DFT results

compound  symmetry  theory  remark  net moment [μB/formula unit]
stannite-type CuZn$_{2}$InSe$_{4}$  -  r2SCAN meta-GGA  -  0.00
SrCoN$_{3}$  C2/m  r2SCAN meta-GGA  -  0.00
SrZnTe$_{2}$  I-42d  HSE06+D3  -  0.00
ThP$_{2}$S$_{6}$  P4$_{2}$/m  r2SCAN meta-GGA  -  0.00
Rb4SnO4  P-1  r2SCAN meta-GGA  -  0.00
Na4MnF7  I-4m2  r2SCAN meta-GGA  -  0.00
Mn$_{2}$RhO$_{6}$  C2/m  DFT-LDA  -  0.00
TaO$_{2}$F  R32  r2SCAN meta-GGA  -  0.00
BiAs  R3m  r2SCANh  -  0.00
Ti$_{11}$GeSi$_{4}$  I422  r2SCAN meta-GGA  -  0.00
MnTi3O6  R-3  r2SCAN meta-GGA  -  0.00
NbV$_{2}$O$_{6}$  P1  r2SCAN+U  -  0.00
Y$_{3}$RuSb$_{4}$  P6$_{3}$/mmc  r2SCAN+rVV10  -  0.00
rock-salt YN  -  r2SCAN meta-GGA  -  0.00
Mg$_{3}$In$_{2}$Ge$_{3}$  Pnma  r2SCAN meta-GGA  -  0.00
Au3ScO6  C2/m  r2SCAN meta-GGA  -  0.00
Ba$_{2}$Ca$_{4}$Ni  I4/mmm  r2SCAN meta-GGA  -  0.43
Mn$_{3}$Ge  Fm-3m  DFT-LDA  another spin order may be lower  7.65
Mo2Ge  I4/mcm  r2SCAN meta-GGA  -  0.00
Cr2Zr2TiO12  Pbcn  r2SCAN meta-GGA  -  0.00
Cu$_{2}$Ge  P6$_{3}$/mmc  r2SCAN meta-GGA  -  0.00
MnCoIr$_{2}$  P6$_{3}$/mmc  r2SCAN meta-GGA  -  0.00
Pb$_{3}$SF$_{4}$  P2/m  GGA-PBEsol  -  0.00
FeNiSn  F-43m  PBEsol+SOC  -  3.34